r2SCAN+rVV10 run on glassy In₀.₄₁Si₀.₂₄Sn₀.₂₃Mg₀.₁₂O₁.₆₇₅ (remark: a learned potential made the glass) finished: vibrational entropy (300 K) = 2.30 k_B per atom, zero-point energy = 75.2 meV per atom
r2SCAN run on Y6SbP4 [Cmcm] finished: formation energy relative to the convex hull = 0.0 meV per atom, cohesive energy E_c = 5.36 eV/atom, total DOS at the Fermi energy = 0.36 per eV per atom, γ_band = 9.2 mJ/(mol K²), crystallographic density D_x = 4.72 g/cm³, formation enthalpy with spin-orbit coupling = -1.654 eV/atom
r2SCAN run on monoclinic Li₂B₆O₉F₂ [Cc, No. 9] finished: molar heat capacity at constant volume at 50 K = 42 J/(mol K), molar heat capacity at constant volume at 100 K = 95 J/(mol K), molar heat capacity at constant volume at 200 K = 188 J/(mol K), molar heat capacity at constant volume at 298 K = 256 J/(mol K), molar heat capacity at constant volume at 600 K = 376 J/(mol K), molar heat capacity at constant volume at 1000 K = 431 J/(mol K)
r2SCAN run on tetragonal Ba₃Sc₂O₅S [P4/mmm, No. 123] finished: molar heat capacity at constant volume at 50 K = 60 J/(mol K), molar heat capacity at constant volume at 100 K = 129 J/(mol K), molar heat capacity at constant volume at 200 K = 204 J/(mol K), molar heat capacity at constant volume at 298 K = 234 J/(mol K), molar heat capacity at constant volume at 600 K = 263 J/(mol K), molar heat capacity at constant volume at 1000 K = 270 J/(mol K)